{"formula": "YAuSn", "sg": "R3m", "xc": "r2SCAN+rVV10", "conventional cell volume (hexagonal axes, 36 atoms) [Å³]": 866.5, "volume per atom [Å³]": 24.07}
{"formula": "rocksalt barium monotelluride", "sg": "No. 225", "xc": "r2SCAN+rVV10", "conventional cell volume [Å³]": 345.4, "number of formula units Z": 4}
{"formula": "GaGe₂Si₄As", "sg": "No. 25", "xc": "r²SCAN", "conventional cell volume (Z = 1) [Å³]": 171.3, "volume per atom [Å³]": 21.41}
{"formula": "Mg3Al2P4", "sg": "C2/c", "xc": "rMS-RPBEl", "conventional cell volume [Å³]": 737.0, "number of atoms in the cell": 36}
{"formula": "diyttrium trisulfide", "sg": "No. 71", "xc": "r²SCAN", "conventional cell volume (10 atoms) [Å³]": 262.9}
{"formula": "NaGaCl₃", "sg": "No. 11", "xc": "r2SCAN+rVV10", "conventional cell volume [Å³]": 515.2, "number of formula units Z": 4}
{"formula": "SrLa2InN", "sg": "P4/mmm", "xc": "GGA-PBEsol", "conventional cell volume (5 atoms) [Å³]": 133.0}
{"formula": "Ar₃Hg", "sg": "No. 194", "xc": "r2SCAN+D3", "conventional cell volume [Å³]": 416.3, "number of formula units Z": 2}
{"formula": "HgHfTiAg", "sg": "No. 35", "xc": "HISS+SOC", "conventional cell volume [Å³]": 152.9, "number of formula units Z": 2}
{"formula": "NiV₂O₃F₆", "sg": "No. 9", "xc": "PBE+U", "conventional cell volume [Å³]": 654.2, "number of formula units Z": 4}
{"formula": "Ti3CN2", "sg": "P-3m1", "xc": "PET-MAD-S 1.6 (machine-learned potential)", "conventional cell volume [Å³]": 58.73, "number of formula units Z": 1}
{"formula": "Be₁₂Cr", "sg": "No. 139", "xc": "GGA-PBEsol", "conventional cell volume (26 atoms) [Å³]": 213.4, "volume per atom [Å³]": 8.207}